First-principles data

Task: estimate the DFT (r2SCAN) result for NiCu5Al2 (P4/mmm, tetragonal).
Answer: Vzz at the Ni nucleus -4.64 ×10²¹ V/m², EFG asymmetry parameter η at the Ni site 0.00, size of the Ni NMR quadrupolar coupling CQ 18.2 MHz and highest Ni NQR frequency 9.09 MHz

Q: What does DFT (r2SCAN) give for Re3S4Br (P21/c, monoclinic)?
A: The m*_DOS (electrons) is 2.8 m₀, the electron effective density of states (Nc) at 300 K is 1.2e+20 cm⁻³, the energy distance from the lowest conduction band to the next is 0.00 eV, the effective hole mass is 5.7 m₀, the hole density-of-states effective mass is 11 m₀ and the valence-band effective DOS at 300 K is 9e+20 cm⁻³.

Q: What does DFT (r2SCAN) give for LaCo4 (I4/mmm, tetragonal)?
A: The spectral width of the hyperbolic regime is 0.00 eV and the average imaginary part of the interband relative permittivity (800–2500 nm) is 53.

Q: What does r²SCAN+U give for mullite-type YMn2O5?
A: The directionally averaged linear thermal expansion coefficient αL at 200 K is 5.4 10⁻⁶/K, the directionally averaged linear thermal expansion coefficient αL at 300 K is 7.0 10⁻⁶/K, the directionally averaged linear thermal expansion coefficient αL at 400 K is 7.8 10⁻⁶/K, the directionally averaged linear thermal expansion coefficient αL at 500 K is 8.3 10⁻⁶/K, the directionally averaged linear thermal expansion coefficient αL at 700 K is 8.8 10⁻⁶/K and the directionally averaged linear thermal expansion coefficient αL at 1000 K is 9.0 10⁻⁶/K.

Task: estimate the r²SCAN+rVV10 result for ordered Cd0.5Zn0.5As2(100) (P21/c, monoclinic).
Answer: VBM depth below vacuum 4.4 eV

Task: estimate the r²SCAN+U result for PuCm2O6 (P-3m1, trigonal).
Answer: volume-normalised absorption cross-section of a small spherical particle in water over 400–700 nm 12 μm²/μm³ and volume-normalised absorption cross-section of a small spherical particle in water over 700–1350 nm 4.1 μm²/μm³

Task: estimate the hybrid DFT (HSE06) result for CoAs2Te2O10 (P-1, triclinic).
Answer: size of the largest magnetic moment inside any cobalt atomic sphere 2.61 μ_B

Q: What does DFT (r2SCAN) give for ordered Ba0.5Sr1.5Zn (P4mm, tetragonal)?
A: The 11 component of the elastic stiffness tensor in Voigt notation is 39.5 GPa, the 12 component of the elastic stiffness tensor in Voigt notation is 8.4 GPa, the 13 component of the elastic stiffness tensor in Voigt notation is 9.2 GPa, the 33 component of the elastic stiffness tensor in Voigt notation is 32.1 GPa, the 44 component of the elastic stiffness tensor in Voigt notation is 10.0 GPa and the 66 component of the elastic stiffness tensor in Voigt notation is 13.3 GPa.

Task: estimate the DFT (r2SCAN) result for Y3Ir2 (R-3, rhombohedral).
Answer: volume-normalised absorption cross-section of a small spherical particle in water over 400–700 nm 13 μm²/μm³ and volume-normalised absorption cross-section of a small spherical particle in water over 700–1350 nm 5.0 μm²/μm³

Task: estimate the r²SCAN + SOC result for SrCd2P2 (P-3m1, trigonal).
Answer: undoped conductivity σ divided by scattering time τ at 600 K 3.6e-05 ×10¹⁸ per Ω m s and undoped conductivity σ divided by scattering time τ at 900 K 0.0041 ×10¹⁸ per Ω m s

Task: estimate the hybrid DFT (HSE06) result for GaSbO4 (I41md, tetragonal) (temperature: 300).
Answer: BTE-calculated κ_latt in the direction of easiest heat flow at 300 K (DFT-HSE06) 28.60 W/m-K, orientation-averaged phonon thermal conductivity at 300 K excluding phonon-isotope scattering (BTE with the HSE06 hybrid functional) 25.72 W/m-K, HSE06-BTE ratio of four-phonon to total scattering for heat-conducting modes at T = 300 K 3.0 %, phonon mean free path at 50% cumulative lattice thermal conductivity at 300 K (BTE, HSE06) 66.6 nm, a-axis lattice thermal conductivity at 300 K (BTE, HSE06) 23.90 W/m-K and bb component of the lattice thermal conductivity tensor at 300 K (BTE with HSE06 force constants) 23.90 W/m-K

Q: What does r²SCAN+rVV10 give for ZnSnSiO5 (P-1)?
A: The average volume per atom is 12 Å3/atom.

Task: estimate the r²SCAN + SOC result for electrons in SrBe3O4 (P-62c).
Answer: Seebeck coefficient at 300 K and a carrier concentration of 1e+18 cm⁻³ -406 μV K⁻¹, Seebeck coefficient at 300 K and a carrier concentration of 1e+19 cm⁻³ -215 μV K⁻¹ and Seebeck coefficient at 300 K and a carrier concentration of 1e+20 cm⁻³ -70 μV K⁻¹

Task: estimate the DFT (r2SCAN) result for Mg3IrAl3Ge2 (P-62m).
Answer: 11 component of the elastic stiffness tensor in Voigt notation 128 GPa, 12 component of the elastic stiffness tensor in Voigt notation 59.2 GPa, 13 component of the elastic stiffness tensor in Voigt notation 73.0 GPa, 33 component of the elastic stiffness tensor in Voigt notation 131 GPa and 44 component of the elastic stiffness tensor in Voigt notation 47.1 GPa

Q: What does DFT (r2SCAN) give for ZnIn2SnP4 (I-42m, tetragonal)?
A: The nearest-neighbour Zn–P distance is 2.40 Å, the nearest-neighbour Sn–P distance is 2.53 Å and the nearest-neighbour In–P distance is 2.55 Å.

Task: estimate the r²SCAN+rVV10 with dielectric-dependent hybrid r²SCAN band edges result for F-43m AlP(110) on P-4m2 Ga2AsP(100) [zincblende (110)] (remark: not checked against measurements).
Answer: valence band offset ΔEv (positive if lower in Ga2AsP) -1.11 eV and conduction band offset ΔEc (positive if lower in Ga2AsP) -0.41 eV